Simulation summary

We ran r²SCAN on NiAs-type CoS in P63/mmc (remark: without LO-TO splitting) and found that its highest zone-center phonon is 326 cm⁻¹. We ran r²SCAN with HSE06 band edges on Cu vacancy in CuMg2GaS4 in I-42m (in the growth that favours it most) (remark: further charges may be stable) and found that its formation energy with Fermi level at valence band top (charge 0) is 0.87 eV and its formation energy with Fermi level at valence band top (charge -1) is 1.42 eV. When RuCrCa2O6 in P2_1/c, monoclinic is calculated with r²SCAN+U, the magnetic moment is 0.00 μB per atom. When CsIn2ClBr2 in I4/mmm is calculated with HSE, the volume is 39.9 Å³ per atom. We ran r²SCAN shifted to the HSE06 gap on NpSr2NaO6 in P2_1/c, monoclinic and found that its refractive index at long wavelengths is 1.95, its electronic permittivity is 3.82, its refractive index at 589 nm is 2.01, its birefringence at long wavelengths is 0.020, its birefringence at 589 nm is 0.022 and its Abbe number is 23. We ran r²SCAN+rVV10 with HSE06 band edges on a cubic NaCl(100)/Ruddlesden-Popper Ca3Ti2O7(100) heterostructure and found that its valence offset (film less substrate) is -1.33 eV and its conduction offset (film less substrate) is 1.33 eV. When UYRa2O6 in I4/m, tetragonal is calculated with r²SCAN+U shifted to the HSE06 gap, the onset of direct absorption at 1 per μm is 5.51 eV, the calculated onset above band gap is 1.46 eV, the onset of direct absorption at 10 per μm is 5.65 eV, the direct absorption at 589 nm is 0.00 per μm and the efficiency of an ideal solar cell 0.5 μm thick by direct absorption is 0.0 %. When C7H5As in Pc, monoclinic is calculated with r²SCAN+D3(BJ)-ATM, the calculated smallest direct gap is 3.050 eV.